Simulation summary

When the 119Sn Mössbauer spectrum of Pd8AlSn2 (space group Immm) is calculated with DFT (r2SCAN), the isomer shift against CaSnO3 or SnO2 (Sn) is 1.56 mm/s, the quadrupole splitting (Sn) is 0.35 mm/s, the field gradient Vzz (Sn) is -4.19 ×10²¹ V/m² and the field gradient's asymmetry (Sn) is 0.02.

We ran DFT (r2SCAN) on the 119Sn Mössbauer spectrum of YSc2Sn (space group P4/mmm) and found that its isomer shift against CaSnO3 or SnO2 (Sn) is 1.59 mm/s, its quadrupole splitting (Sn) is -0.33 mm/s, its field gradient Vzz (Sn) is 3.95 ×10²¹ V/m² and its field gradient's asymmetry (Sn) is 0.00.